- Ag2Au2In [C2/m]: r2SCAN meta-GGA zz component of the In electric-field-gradient tensor in its principal axis system 1.03 ×10²¹ V/m², EFG asymmetry (In) 0.95, magnitude of CQ(In) 19.3 MHz, highest-frequency In NQR line 2.97 MHz
- CoSi(BO3)2 [R-3]: r2SCAN+U zz component of the Co electric-field-gradient tensor in its principal axis system 9.66 ×10²¹ V/m², EFG asymmetry (Co) 0.00, magnitude of CQ(Co) 98.1 MHz, highest-frequency Co NQR line 21.0 MHz, zz component of the Si electric-field-gradient tensor in its principal axis system -0.065 ×10²¹ V/m², EFG asymmetry (Si) 0.00